Computed values

Crystal	Space group	Method	Result
tetragonal ordered ZnSe0.25Te0.75	I-42m	DFT-PBEsol	elastic constant C13 42.71 GPa; elastic constant C33 74.75 GPa; elastic constant C44 33.85 GPa; Poisson's ratio νH in the Hill approximation 0.297; polycrystalline longitudinal elastic wave velocity vl 3.913 km/s; S-wave velocity of the polycrystalline material 2.104 km/s
trigonal Al2CaC2	P-3m1	DFT-PBEsol	elastic constant C13 49.13 GPa; elastic constant C33 244.4 GPa; elastic constant C44 108.9 GPa; Poisson's ratio νH in the Hill approximation 0.165; polycrystalline longitudinal elastic wave velocity vl 9.572 km/s; S-wave velocity of the polycrystalline material 6.066 km/s
rhombohedral Gd2B	R-3m	DFT-HSE06	elastic constant C13 23.05 GPa; elastic constant C33 64.25 GPa; elastic constant C44 25.31 GPa; maximum spin magnetic moment on a single atom 7.271 Bohr magnetons; Poisson's ratio νH in the Hill approximation 0.309; polycrystalline longitudinal elastic wave velocity vl 3.147 km/s
tetragonal AlZnIr2	P4/mmm	DFT-HSE06	elastic constant C13 164.8 GPa; elastic constant C33 369.8 GPa; elastic constant C44 139.8 GPa; Poisson's ratio νH in the Hill approximation 0.273; polycrystalline longitudinal elastic wave velocity vl 5.268 km/s; S-wave velocity of the polycrystalline material 2.943 km/s
tetragonal Ru2MoMg	P4/mmm	DFT-PBEsol	elastic constant C13 122.9 GPa; elastic constant C33 243.8 GPa; elastic constant C44 101.9 GPa; ħω_p (directional average) 4.432 eV; ħω_p,ab 5.022 eV; intraband plasma frequency ωp (E ∥ c) 2.912 eV
rhombohedral SiBiTe3	R-3	DFT (LDA)	elastic constant C13 16.37 GPa; elastic constant C33 29.17 GPa; elastic constant C44 14.42 GPa; Poisson's ratio νH in the Hill approximation 0.265
tetragonal AuHfSc2	P4/mmm	DFT-PBEsol	elastic constant C13 83.98 GPa; elastic constant C33 91.31 GPa; elastic constant C44 62.79 GPa; Poisson's ratio νH in the Hill approximation 0.329; polycrystalline longitudinal elastic wave velocity vl 3.828 km/s; S-wave velocity of the polycrystalline material 1.933 km/s